Calculated properties

| crystal | space group | case | functional | result |
|---|---|---|---|---|
| MgSe2O5 | Pbcn | Mg vacancy | r2SCAN with HSE06 band edges | number of unpaired spins in charge state +2 2; number of unpaired spins in charge state -1 1; number of unpaired spins in charge state -2 0.00 |
| C₁₀H₁₂MnN₂O₈S₂ | P2₁/c, no. 14 | - | r2SCAN+rVV10 | 44 component of the elastic stiffness tensor in Voigt notation 7.3 GPa; 55 component of the elastic stiffness tensor in Voigt notation 11.2 GPa; 66 component of the elastic stiffness tensor in Voigt notation 13.3 GPa; 15 component of the elastic stiffness tensor in Voigt notation 16.0 GPa; 25 component of the elastic stiffness tensor in Voigt notation 6.9 GPa; 35 component of the elastic stiffness tensor in Voigt notation 7.6 GPa |